Task: estimate the PBEsol+DMFT result for Ir₂Ti [Cmcm].
Answer: electronic heat capacity coefficient γ 7.179 mJ/(mol K²)

Task: estimate the PBEsol+DMFT result for Mn₄TiSc [F4̄3m].
Answer: electronic heat capacity coefficient γ 40.122 mJ/(mol K²)